CoSn2 (space group I4/mcm) by HSE06 -> calculated bandgap 0.00 eV
monoclinic CdMn₂Cl₆ (space group C2/m) by r2SCAN+U+rVV10 -> CBM effective mass 0.56 mₑ
monoclinic Ta₂O₅ (space group Cm) by r²SCAN -> spontaneous polarisation 36.2 μC/cm², upper-bound estimate of the polarization reversal barrier Eb 43.7 meV/atom, upper bound on the polar well depth 43.7 meV/atom, intrinsic coercive field Ec (upper bound) 38.0 MV/cm, total-energy difference E(nonpolar reference) − E(polar) 43.7 meV/atom
Ti2AgAl3 (space group Cmmm) by r²SCAN -> lowest optical-branch frequency at the BZ center (negative for an imaginary mode) 116.4 cm^-1
monoclinic BaLaAg₂ (space group P2₁/m) by r²SCAN -> avg. Bader vol. (Ba) 30.8 Å3, avg. Bader vol. (La) 28.9 Å3, avg. Bader vol. (Ag) 33.6 Å3
rhombohedral GaMoF₆ (space group R3̄) by r2SCAN+U (remark: the magnetic order is undecided) -> maximum magnetic moment on an individual atom 1.78 Bohr magnetons, spontaneous magnetization 0.34 T, E(lowest non-FM order) − E(FM) 0.0 meV per magnetic atom
monoclinic NaCu₂F₈ (space group C2/m) by HSE06 -> calculated energy gap for one spin direction 2.92 eV
monoclinic TaTi₂S₂Se₄ (space group Cm), -1.5% equibiaxial strain in (001) by r2SCAN+D3(BJ) -> volume 20.6 Å3/atom
monoclinic Pd₅Ag₅Au₂ (space group C2/m) by r²SCAN (remark: metallic, and in good metals electrons carry most of the heat) -> ratio of bulk to shear moduli (K/G) 3.29, longitudinal acoustic velocity 4.01 km/s, transverse wave speed cT 1.87 km/s, average sound velocity 2.10 km/s, Debye temperature 247 K, minimal lattice thermal conductivity (k_min) 0.67 W/mK
monoclinic CaBi₂S₃O (space group Cm) by HSE06 -> calculated minimum vertical band gap 2.366 eV
hexagonal GaHfN₂ (space group P6₃mc) by r²SCAN -> mass per unit volume 9.54 g/cm³, energy relative to the most stable decomposition products 444 meV/atom, cohesive energy 5.56 eV per atom, density of states at the Fermi energy 0.40 per eV per atom
orthorhombic Sr₃Mg₅Zn₆ (space group Immm) by r²SCAN -> average Sr Bader charge 1.26 e, average Mg Bader charge 0.87 e, average Zn Bader charge -1.36 e